Simulation summary

At the SOGGA11 level, δ′-Ti2N (I41/amd) (-1% biaxial strain in the (100) plane) shows a density of states within about 0.2 eV of the Fermi level of 0.440 states/eV per atom, an energy relative to the unstrained cell of 3.208 meV/atom and a mean in-plane stress, positive in tension of -3.675 GPa.
According to r²SCAN+SOC, the (110) surface of Pd2Si (Fm-3m) (12.0 Å film) has a density of states within about 0.2 eV of the Fermi level of 0.325 states/eV per atom.
At the r²SCAN+rVV10 level, Co$_3$MoSi$_5$(11$\bar{2}$0) (P3m1, no. 156) (film thickness 7.5 Å) shows a density of states within about 0.2 eV of the Fermi level of 0.455 states/eV per atom.
At the HSE level, Ni$_2$Co$_3$CuTa$_2$ (Cmmm, no. 65) shows a density of states within about 0.2 eV of the Fermi level of 0.236 states/eV per atom.
At the r²SCAN level, HfWGa (Imma) shows a density of states within about 0.2 eV of the Fermi level of 0.610 states/eV per atom, a Drude plasma energy (mean over directions) of 4.184 eV and a resistivity times mean free path, ρλ (mean over directions) of 13.44 10⁻¹⁶ Ω m².
According to SOGGA11, AlGa$_3$N$_3$As (Pm, no. 6) has a density of states within about 0.2 eV of the Fermi level of 0.065 states/eV per atom.
According to r²SCAN, SnAu$_2$ (Cmc2$_1$, no. 36) has a density of states within about 0.2 eV of the Fermi level of 0.341 states/eV per atom, a Drude plasma energy (mean over directions) of 6.067 eV and a resistivity times mean free path, ρλ (mean over directions) of 12.73 10⁻¹⁶ Ω m².
At the WC level, Fe$_2$SrBaC$_6$ (Fm$\bar{3}$m, no. 225) (at the lattice parameters of BaSrFe$_2$O$_6$) shows a density of states within about 0.2 eV of the Fermi level of 0.887 states/eV per atom, a spin polarisation near the Fermi level of 27.30 % and a largest spin moment on one atom of 0.798 μB.
According to optB86b-vdW, WNbTa$_4$ (C2/m, no. 12) (+0.8% equibiaxial strain in (010)) has a density of states within about 0.2 eV of the Fermi level of 1.179 states/eV per atom.
At the GGA-PBEsol level, Cu$_3$AgMo$_2$Ni$_2$ (P4mm, no. 99) shows a density of states within about 0.2 eV of the Fermi level of 0.718 states/eV per atom.
According to HSE, Sc$_5$NO$_5$(1 0 0) (C2/m, no. 12) (film thickness 9.4 Å) has a density of states within about 0.2 eV of the Fermi level of 0.255 states/eV per atom.
At the HSE level, AlSrB$_2$O$_6$ (R$\bar{3}$, no. 148) (at the lattice parameters of SrInB$_2$O$_6$) shows a density of states within about 0.2 eV of the Fermi level of 0.293 states/eV per atom.
At the HSE level, InGa3AsBi3 (R3m) shows a density of states within about 0.2 eV of the Fermi level of 0.077 states/eV per atom.
According to LDA, BaY2N2 (I4/mmm) (on the lattice of BaY2O2) has a density of states within about 0.2 eV of the Fermi level of 0.915 states/eV per atom.
At the TM level, In$_2$SbTe (P4/mmm, no. 123) shows a density of states within about 0.2 eV of the Fermi level of 0.337 states/eV per atom and a mean Fermi velocity of 9.830 10⁵ m/s.
According to HSEsol, InCu$_2$Ca$_2$ (Immm, no. 71) has a density of states within about 0.2 eV of the Fermi level of 0.321 states/eV per atom.
According to GGA-PBEsol, Sn$_4$Rh$_4$CaSr (Cmmm, no. 65) (+3% axial strain in the [001] direction) has a density of states within about 0.2 eV of the Fermi level of 0.476 states/eV per atom, an energy relative to the unstrained cell of 7.022 meV/atom and a uniaxial stress, positive in tension of 2.863 GPa.
According to r²SCAN, VSr$_2$O$_4$ (I4/mmm, no. 139) (at the lattice parameters of Sr$_2$SiO$_4$) has a density of states within about 0.2 eV of the Fermi level of 0.255 states/eV per atom, a spin polarisation near the Fermi level of 88.48 % and a largest spin moment on one atom of 0.950 μB.
At the GGA-PBEsol level, Cu$_2$NiSc$_3$ (Cmmm, no. 65) (+3% (001) biaxial strain, out-of-plane dimension fixed) shows a density of states within about 0.2 eV of the Fermi level of 0.732 states/eV per atom and a mean in-plane stress, positive in tension of 6.094 GPa.
According to HSE, InZr$_2$N MAX phase (-1.6% equibiaxial strain in (0001)) has a density of states within about 0.2 eV of the Fermi level of 0.320 states/eV per atom, an energy relative to the unstrained cell of 7.254 meV/atom and a mean in-plane stress, positive in tension of -4.405 GPa.
According to LDA, ordered InP$_{0.5}$Sb$_{0.5}$ (P$\bar{4}$m2, no. 115) (at 3 GPa) has a density of states within about 0.2 eV of the Fermi level of 0.377 states/eV per atom and a mean Fermi velocity of 10.09 10⁵ m/s.
According to vdW-DF2, Pt$_5$Cr (P4/mmm, no. 123) (+0.5% equibiaxial strain in (001)) has a density of states within about 0.2 eV of the Fermi level of 1.524 states/eV per atom, a spin polarisation near the Fermi level of 9.65 %, a largest spin moment on one atom of 1.024 μB, an energy relative to the unstrained cell of 0.748 meV/atom and a mean in-plane stress, positive in tension of 1.230 GPa.
At the MS-B86bl level, In3Ga2N4As (R3m) shows a density of states within about 0.2 eV of the Fermi level of 0.050 states/eV per atom.
According to HSE, AlZn$_2$Ca$_2$ (Immm, no. 71) has a density of states within about 0.2 eV of the Fermi level of 0.403 states/eV per atom, a shear modulus (Hill average) of 33.04 GPa, a Young's modulus (Hill average) of 79.02 GPa, a Poisson's ratio (Hill average) of 0.196, a longitudinal speed of sound in a polycrystal of 5.114 km/s and a transverse speed of sound in a polycrystal of 3.145 km/s.
According to r²SCAN, W$_3$B$_4$ (Immm, no. 71) has a density of states within about 0.2 eV of the Fermi level of 0.359 states/eV per atom.
According to HSE, Al$_3$Ni$_5$ (P3m1, no. 156) has a density of states within about 0.2 eV of the Fermi level of 0.375 states/eV per atom, a spin polarisation near the Fermi level of -23.91 % and a largest spin moment on one atom of 1.104 μB.
According to LDA (VWN), CdScAu2Si2 (P-6m2) has a density of states within about 0.2 eV of the Fermi level of 0.319 states/eV per atom.
According to r²SCAN+SOC, SnPt$_8$ (I4/mmm, no. 139) has a density of states within about 0.2 eV of the Fermi level of 0.917 states/eV per atom.
According to LDA, FeCoNi (I4mm) has a density of states within about 0.2 eV of the Fermi level of 1.208 states/eV per atom, a mean Fermi velocity of 2.559 10⁵ m/s, a spin polarisation near the Fermi level of -60.09 % and a largest spin moment on one atom of 2.354 μB.
At the HSE level, Al$_4$Ni$_2$IrRu (Pmm2, no. 25) shows a density of states within about 0.2 eV of the Fermi level of 0.299 states/eV per atom.
At the r²SCAN+rVV10+SOC level, Sn2SSe2Te (P3m1) shows a density of states within about 0.2 eV of the Fermi level of 0.168 states/eV per atom.
At the MGGAC level, AgFr$_2$Cl$_6$ (Fm$\bar{3}$m, no. 225) shows a density of states within about 0.2 eV of the Fermi level of 0.678 states/eV per atom.